Calculated properties

- Ti5Mn4Co (P4/mmm): DFT (r2SCAN) D_calc 6.40 g/cm^3
- B₄Ge₃Mn₁₂Nb₁₂Si₅ (P6̄, hexagonal): DFT (r2SCAN) D_calc 7.34 g/cm^3, decomposition energy (negative if stable) 51 meV per atom, atomisation energy per atom 5.38 eV/atom, total density of states (TDOS) at E_F 0.57 per eV per atom
- a-Si₀.₈₈Mg₀.₁₂O₀.₆N₀.₈₆: r2SCAN+rVV10 (remark: a learned potential made the glass) material density 2.887 g/cm^3, Young's modulus 180.460 GPa, average coordination number of the cations 4.096, bond length (mean) 1.760 Å, energy of formation ΔE_f -1.779 eV/atom
- La₂Ni₄PSb₃ (P4̄m2, tetragonal): DFT (r2SCAN) D_calc 7.88 g/cm^3
- BaMg2Hg3O6 (C2/m): DFT (PBEsol) D_calc 7.694 g/cm^3, mean distance to the closest neighbouring atom 2.052 Å, a 5.990 Å, length of lattice vector b 10.44 Å, lattice parameter c 6.353 Å, conventional unit cell angle β 106.2 deg
- Cl₄Na₂Yb (I4/mmm, tetragonal): DFT (r2SCAN) D_calc 2.924 g/cm^3, mean distance to the closest neighbouring atom 2.623 Å, a 5.306 Å, lattice parameter c 14.55 Å, ⟨d⟩ from the Na site to its 9 NNs 3.462 Å
- amorphous Si84Al16 oxynitride with 19% N: a learned potential mass density ρ_m 2.475 g/cm^3, number of atoms per unit volume 74.223 atoms/nm³, average coordination number of the cations 4.010
- MnCoAl2 (P4/mmm): DFT (r2SCAN) D_calc 5.62 g/cm^3, decomposition energy (negative if stable) 20 meV per atom, atomisation energy per atom 4.20 eV/atom, total density of states (TDOS) at E_F 0.33 per eV per atom
- O₁₂OsY₆ (R3̄, rhombohedral): DFT (r2SCAN) D_calc 5.93 g/cm^3, decomposition energy (negative if stable) -17 meV per atom, atomisation energy per atom 6.84 eV/atom
- MoSi₂Ti (Pnma, orthorhombic), treated as non-magnetic: DFT (r2SCAN) D_calc 5.80 g/cm^3, atomisation energy per atom 5.38 eV/atom, total density of states (TDOS) at E_F 0.433 per eV per atom
- ε-VO(PO4) (Cc): DFT (r2SCAN) D_calc 3.29 g/cm^3, decomposition energy (negative if stable) -71 meV per atom, atomisation energy per atom 5.61 eV/atom
- a-Ge₃₆Sb₃₁Te₃₃ (at.%): r2SCAN+rVV10 (remark: a learned potential made the glass) material density 5.79 g/cm^3
- Ba₈La₁₅O₃₂W (R3̄m, rhombohedral): hybrid DFT (HSE06) D_calc 5.75 g/cm^3, decomposition energy (negative if stable) 65 meV per atom
- SbScV (Pnma, orthorhombic): DFT (r2SCAN) D_calc 5.93 g/cm^3
- a-Ge₃₈Sb₂₆Se₃₆ (at.%): r2SCAN+rVV10 (remark: a learned potential made the glass) material density 5.184 g/cm^3, Young's modulus 32.748 GPa, mean coordination number 3.090, bond length (mean) 2.581 Å, energy of formation ΔE_f -0.035 eV/atom
- xenon dichloride (I4/mmm, tetragonal): HSE06+D3 D_calc 2.195 g/cm^3, mean distance to the closest neighbouring atom 2.525 Å, a 5.755 Å, lattice parameter c 9.236 Å